First-principles data

crystal & space group & theory & imaginary part of the interband dielectric function at 0.5 eV & imaginary part of the interband dielectric function at 0.75 eV & imaginary part of the interband dielectric function at 1 eV & imaginary part of the interband dielectric function at 1.25 eV & imaginary part of the interband dielectric function at 1.5 eV & imaginary part of the interband dielectric function at 2 eV \\
\hline
Fe3Co4Ge2 & P-3m1 & r2SCAN meta-GGA & 30 & 27 & 20 & 12 & 14 & 23 \\